DFT results

r²SCAN's bands fitted to HSE06's (with spin-orbit coupling) gives Cu2InGaS4 (I-42m) a band gap of the bands used, in HSE06 with spin-orbit coupling of 1.42 eV.
r²SCAN's bands fitted to HSE06's (with spin-orbit coupling) predicts that Cu$_2$BeSiTe$_4$ (#121) has a band gap of the bands used, in HSE06 with spin-orbit coupling of 0.62 eV.